Computed values

rhombohedral AlCl3 (aluminum chloride) in R-3c, no. 167 / DFT-LDA / unit cell volume (hexagonal axes) 460.9 Å³ / number of atoms in the cell 24
tetragonal WPt4 intermetallic in I4/m, no. 87 / r2SCAN meta-GGA / volume of the unit cell (Z = 2) 152.7 Å³
Cs2KMnF6 in Fm-3m / PBE+D3 / volume of the conventional unit cell (Z = 4) 756.8 Å³
orthorhombic Ga2Ir2MgNiZr3 in Amm2, no. 38 / DFT-LDA / volume of the unit cell 295.6 Å³ / number of formula units Z 2
Rb2TcBr4F2 in C2/m / r2SCAN+rVV10 / conventional cell volume 500.8 Å³ / number of formula units Z 2
YFe2Si2 in I4/mmm / GGA-PBEsol / conventional cell volume (10 atoms) 144.7 Å³
Nb2SeS in Fmm2 / SevenNet-l3i5 (machine-learned potential) / unit cell volume 1107 Å³ / number of formula units Z 16
trigonal MgCeCo2P2 (magnesium cerium cobalt phosphide) in P-3m1, no. 164 / BEEF-vdW / unit cell volume 91.13 Å³ / number of atoms in the cell 6 / volume per atom 15.19 Å³
rhombohedral MoTiSi2 (molybdenum titanium silicide) in R-3m, no. 166 / GGA-PBE / conventional cell volume (hexagonal axes) 192.0 Å³ / number of formula units Z 3 / volume per atom 16.00 Å³
orthorhombic ordered Rb0.5Na0.5ZnP in Pmma, no. 51 / rev-vdW-DF2 / unit cell volume (12 atoms) 283.7 Å³
tetragonal B6Nb8Si3W7 in I4/mcm, no. 140 / r2SCAN meta-GGA / cell volume 1285 Å³ / number of formula units Z 4 / volume per atom 13.39 Å³
tetragonal Pr4Ni3O10 (praseodymium nickel oxide) in I4/mmm, no. 139 / r2SCAN meta-GGA / cell volume V 401.9 Å³ / number of formula units Z 2 / volume per atom 11.82 Å³
orthorhombic Cd2KMg6P6Rb in Fmm2, no. 42 / mBEEF / unit cell volume 1554 Å³ / number of formula units Z 4
monoclinic Cd3Mg3Se2Te4 in Cm, no. 8 / GGA-PBEsol / cell volume (Z = 2) 759.0 Å³
monoclinic NiRh intermetallic in C2/m, no. 12 / r2SCAN meta-GGA / cell volume 99.36 Å³ / number of atoms in the cell 8 / volume per atom 12.42 Å³
triclinic CdHg3MgTe6Zn in P1, no. 1 / SevenNet-l3i5 (machine-learned potential) / unit cell volume 423.1 Å³ / number of atoms in the cell 12
orthorhombic MgCuAs (magnesium copper arsenide) in Pmmm, no. 47 / r2SCAN meta-GGA / unit-cell volume (24 atoms) 420.7 Å³
hexagonal Ca2Au6Ge3 (calcium gold germanide) in P-62m, no. 189 / r2SCAN meta-GGA / conventional cell volume 227.8 Å³ / number of atoms in the cell 11
triclinic CuMgO6SnV in P-1, no. 2 / r2SCAN+U / conventional cell volume (20 atoms) 232.4 Å³ / volume per atom 11.62 Å³
triclinic Br5GaH2 in P1, no. 1 / optB88-vdW / volume of the conventional unit cell 216.7 Å³ / number of atoms in the cell 8 / volume per atom 27.09 Å³
cubic Ni in Fm-3m, no. 225 / GGA-PBEsol / volume of the unit cell 41.56 Å³ / number of atoms in the cell 4
B1 SSr / GGA-PBEsol / cell volume V (8 atoms) 213.5 Å³
tetragonal ClLaO2Pb in I4mm, no. 107 / GGA-PBEsol / volume of the conventional unit cell (Z = 2) 201.7 Å³
β′-AgZn / r2SCAN meta-GGA / unit cell volume (Z = 1) 31.01 Å³ / volume per atom 15.50 Å³